Simulation summary

Y2Rb2TeS3 in #156 was studied in r2SCAN+rVV10, where its ab-plane hole mass equals 0.48 m_0.
Within r2SCAN meta-GGA, GaZnAgSc in #216 is found to have a reflectance (λ = 450 nm) of 43 %, a reflectance (λ = 550 nm) of 53 %, a reflectance (λ = 633 nm) of 56 % and a reflectance (λ = 650 nm) of 57 %.
the spinel cobalt(II,III) oxide (100)/tetragonal magnesium silicon arsenide (001) heterointerface was studied in r2SCAN+rVV10 with HSE06 band edges, where its valence-band offset (Co3O4 minus MgSiAs2) equals -1.08 eV and its conduction-band offset (Co3O4 minus MgSiAs2) equals 0.36 eV.
Within r2SCAN meta-GGA, SrMg11Pt in C2/m is found to have a C46 of -0.4 GPa.
Within DFT (PBEsol), NiCuO2 in #12 is found to have a lowest ω_opt(Γ) (< 0 if imaginary) of 125.2 cm^-1.
Zr8In in I4/mmm was studied in r2SCAN meta-GGA, where its Vzz at the In nucleus equals -3.06 ×10²¹ V/m², its quadrupole asymmetry parameter for indium equals 0.00, its unsigned quadrupole coupling constant (QCC) of In equals 57.2 MHz and its In NQR frequency ν_NQR (highest line) equals 9.53 MHz.
PuScBr4 in #2 was studied in r2SCAN+rVV10, where its ionisation energy I of the free-standing layer equals 3.91 eV, its monolayer EA equals 3.72 eV, its overall nucleus-to-nucleus thickness of the 2D sheet equals 3.84 angstrom, its interlayer distance in the bulk crystal equals 6.59 angstrom and its shortest interatomic distance between layers equals 3.66 angstrom.
Ga2Mn3Tm3Si in #189 was studied in r2SCAN meta-GGA, where its thulium 5d occupation number per atom equals 2.2, its centre of gravity of the occupied Tm 5d states with respect to the Fermi energy equals -2.14 eV, its manganese 3d occupation number per atom equals 5.5, its centre of gravity of the occupied Mn 3d states with respect to the Fermi energy equals -3.13 eV, its gallium 4s occupation number per atom equals 1.2 and its centre of gravity of the occupied Ga 4s states with respect to the Fermi energy equals -6.49 eV.
Within r2SCAN with HSE06 band edges, C on O's site in Li5AlO4 in Pbca (site 8c at 0.01 0.51 0.75, in the growth that favours it most) (remark: further charges may be stable) is found to have a formation energy at the VBM for charge state +1 of 1.20 eV, a formation energy at the VBM for charge state 0 of 3.42 eV, a formation energy at the VBM for charge state -1 of 7.81 eV and a formation energy at the VBM for charge state -2 of 13.55 eV.
SnPt2Ba2 in #71 was studied in r2SCAN meta-GGA, where its mean interband ε″ (800–2500 nm) equals 22.
NiIr2Ti3Si3 in #189 was studied in optPBE-vdW, where its enthalpy of formation equals -0.72 eV/atom.
CsCuHfS3 in Cmcm was studied in r2SCAN shifted to the HSE06 gap, where its calculated excess of the optical onset over the energy gap equals 0.04 eV, its optical absorption edge at 10 μm⁻¹ (direct transitions only) equals 3.04 eV, its direct optical absorption coefficient α at λ = 589 nm equals 1.6 per μm and its theoretical maximum power conversion efficiency of a 0.5 μm thick solar cell from direct absorption equals 24.2 %.